orthorhombic potassium titanium fluoride (KTi2F7) (Cmmm) by PBEsol -> conventional cell volume 259.0 Å³, number of formula units Z 2, volume per atom 12.95 Å³
Fe$_{6}$Mn (No. 12) by PBE -> conventional cell volume 159.9 Å³, number of atoms in the cell 14, volume per atom 11.42 Å³
CaPd$_{2}$Zr (No. 123) by HSE06 -> conventional cell volume (Z = 1) 83.24 Å³, volume per atom 20.81 Å³
Ba$_{5}$Sr$_{4}$ (No. 139) by PET-MAD-S 1.6 (machine-learned potential) -> conventional cell volume 1070 Å³, number of atoms in the cell 18
CdF$_{6}$Th (No. 225) by HISS -> conventional cell volume (Z = 4) 708.7 Å³
O$_{9}$Pb$_{3}$Ti$_{2}$Zr (No. 123) by r2SCAN -> conventional cell volume 193.5 Å³, number of atoms in the cell 15, volume per atom 12.90 Å³
NbMoW2Se8 (Pmm2) by r2SCAN+D3(BJ) -> conventional cell volume (12 atoms) 249.9 Å³
γ-InSe (R3m) by LDA -> conventional cell volume (hexagonal axes) 334.4 Å³, number of formula units Z 6
AuBaBi (No. 216) by r2SCAN+rVV10 -> conventional cell volume (Z = 4) 395.4 Å³, volume per atom 32.95 Å³
AgO$_{6}$Sr$_{5}$ (No. 12) by MACE-MPA-0 (machine-learned potential) -> conventional cell volume (24 atoms) 405.8 Å³
Rb2AuRhBr6 (Fm-3m) by r2SCAN+rVV10 -> conventional cell volume (Z = 4) 1153 Å³
C$_{4}$Mo$_{3}$Ti$_{4}$W (No. 160) by PBEsol -> conventional cell volume (hexagonal axes, 36 atoms) 445.8 Å³
CrB (Cmcm) by r2SCAN -> conventional cell volume (8 atoms) 65.81 Å³, volume per atom 8.227 Å³
AuInPd$_{4}$ (No. 123) by r2SCAN+rVV10 -> conventional cell volume (12 atoms) 189.7 Å³
BiCaLi (No. 62) by HSE06 -> conventional cell volume 312.0 Å³, number of formula units Z 4, volume per atom 26.00 Å³
Ge$_{2}$I$_{24}$Mn$_{13}$ (No. 147) by r2SCANh -> conventional cell volume 1360 Å³, number of atoms in the cell 39
Al$_{2}$Ge$_{2}$O$_{7}$ (No. 15) by r2SCAN -> conventional cell volume (44 atoms) 504.2 Å³
InRu$_{4}$Sc$_{5}$ (No. 123) by r2SCAN+rVV10 -> conventional cell volume 173.5 Å³, number of atoms in the cell 10
InLiS$_{2}$ (No. 166) by PBEsol+D3 -> conventional cell volume (hexagonal axes) 217.3 Å³, number of formula units Z 3, volume per atom 18.11 Å³
LaO$_{3}$Tl (No. 11) by r2SCAN -> conventional cell volume 183.8 Å³, number of atoms in the cell 10
V2WRh (P4/mmm) by r2SCAN -> conventional cell volume (Z = 1) 56.06 Å³
HfIr$_{4}$ScSi$_{2}$ (No. 38) by r2SCAN -> conventional cell volume (Z = 2) 244.6 Å³
Pt$_{3}$VY$_{2}$ (No. 166) by r2SCAN -> conventional cell volume (hexagonal axes) 336.3 Å³, number of formula units Z 3
AgP$_{3}$Ru$_{2}$ (No. 11) by r2SCAN+rVV10 -> conventional cell volume 1065 Å³, number of atoms in the cell 72